Crystal, Space group, System, Theory, Remark, "S (600 K, doping 1e+18 cm⁻³) [μV K⁻¹]", "S (600 K, doping 1e+19 cm⁻³) [μV K⁻¹]", "S (600 K, doping 1e+20 cm⁻³) [μV K⁻¹]", "S (600 K, doping 1e+21 cm⁻³) [μV K⁻¹]"
LaBiS3, No. 11, positive charge carriers (holes), HSE06 with spin–orbit coupling, -, 652, 454, 258, 73
titanite (CaTiSiO5), No. 15, positive charge carriers (holes), r2SCAN with spin–orbit coupling, -, 810, 612, 414, 221
FeAs4, No. 12, positive charge carriers (holes), HSE06 with spin–orbit coupling, -, 495, 303, 134, 40
RuGa3, No. 136, conduction electrons, HSE06 with spin–orbit coupling, -, -614, -424, -239, -117
Y6PdBr10, No. 2, conduction electrons, HSE06 with spin–orbit coupling, -, -612, -425, -238, -79
wurtzite CdS, No. 186, positive charge carriers (holes), HSE06 with spin–orbit coupling, -, 676, 478, 286, 120
Ca2Ta2O7, No. 36, positive charge carriers (holes), HSE06 with spin–orbit coupling, -, 762, 563, 366, 173
LaVO4, P4/nbm, holes, r2SCAN with spin–orbit coupling, -, 843, 645, 446, 250
brannerite-type MgV2O6, -, positive charge carriers (holes), r2SCAN with spin–orbit coupling, -, 794, 596, 398, 203
Sb2Se3, No. 11, conduction electrons, HSE06 with spin–orbit coupling, -, -349, -220, -125, -64
Sr3Ti2O5F4, No. 139, conduction electrons, HSE06 with spin–orbit coupling, -, -594, -397, -214, -121
Sc3GaO6, No. 36, positive charge carriers (holes), HSE06 with spin–orbit coupling, -, 711, 513, 320, 165
CdSb2, No. 98, positive charge carriers (holes), HSE06 with spin–orbit coupling, -, 227, 432, 266, 111
γ-Si3N4, -, conduction electrons, r2SCAN with spin–orbit coupling, -, -560, -363, -177, -52
Mg3MoO6, No. 148, conduction electrons, r2SCAN with spin–orbit coupling, -, -822, -624, -426, -229
MgAgAs-type LuNiSb, -, positive charge carriers (holes), r2SCAN with spin–orbit coupling, "The undoped crystal's own electrons and holes change the coefficient by 10 μV/K or more up to 10¹⁸ per cm³ at 300 K, up to 10¹⁹ at 600 K and up to 10²⁰ at 900 K, and the second set's often at heavier doping and lower temperature too. Those values hang on the gap, and on giving electrons and holes the same relaxation time. HSE06 gives these bands a gap of 0.31 eV", 88, 230, 183, 57